Calculated properties

Crystal	Space group	Functional	Remark	Result
YCo3P2	#59	DFT-r2SCAN	-	density of states at the Fermi level 0.45 per eV per atom
Cr2AlC(0001) on Si2CN4(100)	-	r2SCAN+rVV10	this method failed a lab check: work of separation	work of separation 2.54 J/m^2
Li2Tl3InBr6	#12	r2SCAN+rVV10 shifted to the HSE06 gap	-	refractive index in the long-wavelength limit 2.20; high-frequency dielectric constant 4.83; refractive index at 589 nm 2.35; Δn (long-wavelength limit) 0.046; birefringence Δn at 589 nm 0.069; E_onset (direct absorption, α = 1/μm) 2.49 eV
Rb3Ac3HfO8	#166	DFT-HSE06	-	calculated lowest direct bandgap 3.84 eV; calculated fundamental gap including spin–orbit effects 3.56 eV; calculated Eg^dir (with SOC) 3.56 eV
La3N2Br	#194	DFT-r2SCAN	-	ε″ (interband, 3 eV) 2.0; ε″ (interband, 5 eV) 6.4
Ca3(SeO4)(TeO3)2	P21	DFT-r2SCAN	-	dimensionless Fröhlich hole–phonon coupling constant 7.65; average energy of the polar longitudinal-optic modes 46 meV
Mo3PdSe8	#148	DFT-r2SCAN	-	softest optical mode frequency at q = 0 (negative if unstable) 94.07 1/cm
C16H20CuN14	P-1	r2SCAN+rVV10	-	absolute difference between majority- and minority-spin VBM energies 0.15 eV; opposite-spin conduction band edge above the CBM 0.73 eV